Zr3Au2In (P4/mmm) | DFT-LDA | cell volume V: 115.6 Å³ | number of atoms in the cell: 6